Calculated properties

Cu3Sb with Al on 3 of 6 Sb sites was studied in r2SCAN, where its volume change vs. the unreacted elements equals -8.90 %, its formation enthalpy ΔH_f equals -0.0436 eV/atom and its energy with respect to the most stable combination of other phases equals 0.0573 eV/atom.
Zr4Pt2N [Fd-3m] was studied in r²SCAN+rVV10, harmonic, at constant volume, where its harmonic heat capacity at 298 K by r2SCAN equals 159.6 J/(mol K).
Within PBEsol+DMFT, SrCaRu2Ge2 [P4mm] is found to have an electronic specific heat coefficient of 4.248 mJ/(mol K²).
Within PBEsol+DMFT, MoCo5Pt6 [Immm] (at 4 GPa) is found to have an electronic specific heat coefficient of 141.1 mJ/(mol K²).
Within r²SCAN+rVV10, Cs3Ag2PbCl9 [P-3m1] is found to have a distance to the convex hull of 13 meV per atom, a cohesive energy per atom of 3.11 eV per atom, a N(E_F) of 0.31 per eV per atom, a band value of the electronic specific heat coefficient of 10.8 mJ/(mol K²), a ρ of 4.38 g/cm³ and an energy of formation including the spin-orbit interaction of -1.524 eV per atom.
Within PET-MAD, harmonic, at constant volume, on a structure that the potential relaxed and DFT didn't, Zn3PtO5 [Pmn21] is found to have a harmonic phonon heat capacity at 298 K calculated with a machine-learned potential of 173.7 J/(mol K).
Within r2SCAN, Hf2Mn [Fd-3m] is found to have a distance to the convex hull of 37 meV per atom, a cohesive energy per atom of 5.38 eV per atom, a N(E_F) of 0.71 per eV per atom, a band value of the electronic specific heat coefficient of 4.98 mJ/(mol K²), a ρ of 11.91 g/cm³ and an energy of formation including the spin-orbit interaction of -0.064 eV per atom.
Within PET-OMAD-S (machine-learned potential), Ca4SSe3 [P4/mmm] is found to have a lowest zone-center optical phonon frequency (negative if imaginary) of 61.75 cm^-1, an average linear thermal expansion coefficient at room temperature of 15.59 ×10⁻⁶ K⁻¹, a linear thermal expansion coefficient perpendicular to the c axis at room temperature of 16.30 ×10⁻⁶ K⁻¹, a linear thermal expansion coefficient parallel to the c axis at room temperature of 14.18 ×10⁻⁶ K⁻¹, a Grüneisen parameter at room temperature of 1.510 and a constant-pressure heat capacity at room temperature of 193.28 J/(mol K).
Within r2SCAN, CaAg3Zn2 [P63/mmc] is found to have a distance to the convex hull of 50 meV per atom, a cohesive energy per atom of 2.44 eV per atom, a N(E_F) of 0.32 per eV per atom, a band value of the electronic specific heat coefficient of 4.50 mJ/(mol K²) and a ρ of 7.16 g/cm³.
Within PET-OMAD-S (machine-learned potential), CdAlBiSe [R3m] is found to have a lowest zone-center optical phonon frequency (negative if imaginary) of 33.37 cm^-1, an average linear thermal expansion coefficient at room temperature of 7.648 ×10⁻⁶ K⁻¹, a linear thermal expansion coefficient perpendicular to the c axis at room temperature of 1.846 ×10⁻⁶ K⁻¹, a linear thermal expansion coefficient parallel to the c axis at room temperature of 19.25 ×10⁻⁶ K⁻¹, a Grüneisen parameter at room temperature of 0.776 and a constant-pressure heat capacity at room temperature of 94.92 J/(mol K).
Within r2SCAN, PbAc3Ga5O14 [P321] is found to have a Cv (T = 50 K) of 104 J/(mol K), a Cv (T = 100 K) of 221 J/(mol K), a Cv (T = 200 K) of 370 J/(mol K), a Cv (T = 298 K) of 451 J/(mol K), a Cv (T = 600 K) of 536 J/(mol K) and a Cv (T = 1000 K) of 559 J/(mol K).
ordered Hg0.5Zn0.5S [P3m1] was studied in PET-OMAD-S (machine-learned potential), where its lowest zone-center optical phonon frequency (negative if imaginary) equals 40.01 cm^-1, its average linear thermal expansion coefficient at room temperature equals 4.298 ×10⁻⁶ K⁻¹, its linear thermal expansion coefficient perpendicular to the c axis at room temperature equals 4.686 ×10⁻⁶ K⁻¹, its linear thermal expansion coefficient parallel to the c axis at room temperature equals 3.523 ×10⁻⁶ K⁻¹, its Grüneisen parameter at room temperature equals 0.478 and its constant-pressure heat capacity at room temperature equals 46.26 J/(mol K).
ScInO3 [P63cm] was studied in a learned potential, harmonic, on a structure that the potential relaxed and DFT didn't, where its first phononic band gap edge ratio from a machine-learned interatomic potential (upper/lower, 1 when there is no gap) equals 1.05, its vibrational zero-point energy calculated with a machine learning force field equals 65.5 meV per atom and its vibrational entropy at 298 K from a machine-learning potential equals 95.0 J/(mol K).
Within r²SCAN, quasi-harmonic to first order, at constant pressure, with the electrons' part, if any, 3C-germanium carbide (GeC) is found to have a C_p(300 K) from r2SCAN of 32.8 J/(mol K).
Cr2CAs [P63/mmc] was studied in r2SCAN, where its distance to the convex hull equals 71 meV per atom, its cohesive energy per atom equals 4.50 eV per atom, its N(E_F) equals 0.41 per eV per atom, its band value of the electronic specific heat coefficient equals 3.92 mJ/(mol K²) and its ρ equals 6.64 g/cm³.
Within r²SCAN+rVV10, Au3SbTe [R3m] is found to have a distance to the convex hull of 131 meV per atom, a cohesive energy per atom of 3.29 eV per atom, a N(E_F) of 0.05 per eV per atom, a band value of the electronic specific heat coefficient of 0.55 mJ/(mol K²), a ρ of 10.19 g/cm³ and an energy of formation including the spin-orbit interaction of 0.088 eV per atom.
SrSnSi3O9 [P-6c2] was studied in r2SCAN, where its Cv (T = 50 K) equals 35 J/(mol K), its Cv (T = 100 K) equals 92 J/(mol K), its Cv (T = 200 K) equals 175 J/(mol K), its Cv (T = 298 K) equals 228 J/(mol K), its Cv (T = 600 K) equals 302 J/(mol K) and its Cv (T = 1000 K) equals 330 J/(mol K).
the compound FeSn2 was studied in r2SCAN, where its volume change vs. the unreacted elements equals -13.20 %, its formation enthalpy ΔH_f equals 17.88 kJ/mol, its energy with respect to the most stable combination of other phases equals 17.88 kJ/mol, its Young's modulus (Y) equals 125.000 GPa, its K equals 75.5 GPa and its modulus of rigidity equals 51.1 GPa.
Within PBEsol+DMFT, ordered Hf0.5Ti0.5Fe2 [F-43m] is found to have an electronic specific heat coefficient of 32.52 mJ/(mol K²).
VCr2 [Fd-3m] was studied in PBEsol+DMFT, where its electronic specific heat coefficient equals 14.784 mJ/(mol K²).
Sc8NSe3S3 [R-3m] was studied in r2SCAN, where its distance to the convex hull equals 95 meV per atom, its cohesive energy per atom equals 5.38 eV per atom, its N(E_F) equals 0.40 per eV per atom, its band value of the electronic specific heat coefficient equals 14.2 mJ/(mol K²) and its ρ equals 4.08 g/cm³.
Zr3Te [P21/m] was studied in r2SCAN, where its distance to the convex hull equals 100 meV per atom, its cohesive energy per atom equals 5.31 eV per atom, its N(E_F) equals 0.78 per eV per atom, its band value of the electronic specific heat coefficient equals 7.36 mJ/(mol K²), its ρ equals 7.10 g/cm³ and its energy of formation including the spin-orbit interaction equals -0.472 eV per atom.
La4MgSn12 [Im-3m] was studied in r2SCAN, where its distance to the convex hull equals 52 meV per atom, its cohesive energy per atom equals 3.83 eV per atom, its N(E_F) equals 0.45 per eV per atom, its band value of the electronic specific heat coefficient equals 18.2 mJ/(mol K²), its ρ equals 7.11 g/cm³ and its energy of formation including the spin-orbit interaction equals -0.501 eV per atom.
Within PET-MAD, harmonic, on a structure that the potential relaxed and DFT didn't, LaScHfO5 [Fdd2] is found to have a first phononic band gap edge ratio from a machine-learned interatomic potential (upper/lower, 1 when there is no gap) of 1.03, a vibrational zero-point energy calculated with a machine learning force field of 61.0 meV per atom and a vibrational entropy at 298 K from a machine-learning potential of 163.2 J/(mol K).
Ba3Ni4As4 [Pmmm] was studied in r2SCAN, where its distance to the convex hull equals 174 meV per atom, its cohesive energy per atom equals 3.95 eV per atom, its N(E_F) equals 0.47 per eV per atom, its band value of the electronic specific heat coefficient equals 12.1 mJ/(mol K²) and its ρ equals 6.63 g/cm³.
Within r2SCAN, Fe2Ni3Ga [P-3m1] is found to have a distance to the convex hull of 69 meV per atom, a cohesive energy per atom of 4.50 eV per atom, a N(E_F) of 0.82 per eV per atom, a band value of the electronic specific heat coefficient of 11.58 mJ/(mol K²) and a ρ of 8.52 g/cm³.
Within r2SCAN, NiPd8Pt2 [C2/m] is found to have a distance to the convex hull of 28 meV per atom, a cohesive energy per atom of 4.45 eV per atom, a N(E_F) of 1.15 per eV per atom, a band value of the electronic specific heat coefficient of 29.9 mJ/(mol K²), a ρ of 13.34 g/cm³ and an energy of formation including the spin-orbit interaction of -0.018 eV per atom.
Sr2InHfO6 [P21/c] was studied in r2SCAN, where its Cv (T = 50 K) equals 50 J/(mol K), its Cv (T = 100 K) equals 116 J/(mol K), its Cv (T = 200 K) equals 183 J/(mol K), its Cv (T = 298 K) equals 212 J/(mol K), its Cv (T = 600 K) equals 238 J/(mol K) and its Cv (T = 1000 K) equals 245 J/(mol K).
VRu5ZrN7 [R3m] (on the lattice of VTi5ZrN7) was studied in PBEsol+DMFT, where its electronic specific heat coefficient equals 30.00 mJ/(mol K²).
Ni2PtCo [P4/mmm] was studied in PBEsol+DMFT, where its electronic specific heat coefficient equals 71.88 mJ/(mol K²).
Within r2SCAN, Hf3Fe2Au [P4/mmm] is found to have a distance to the convex hull of 91 meV per atom, a cohesive energy per atom of 5.57 eV per atom, a N(E_F) of 0.56 per eV per atom, a band value of the electronic specific heat coefficient of 7.86 mJ/(mol K²), a ρ of 13.7 g/cm³ and an energy of formation including the spin-orbit interaction of -0.286 eV per atom.
Within r2SCAN, TiMnAs [P-62m] is found to have a distance to the convex hull of 25 meV per atom, a cohesive energy per atom of 4.33 eV per atom, a N(E_F) of 0.52 per eV per atom, a band value of the electronic specific heat coefficient of 3.66 mJ/(mol K²) and a ρ of 6.70 g/cm³.